Computed values

With DFT (r2SCAN), we obtain for the (01-15) surface of NaNbO3 (R3c) a surface energy per unit area of 1.0 J/m².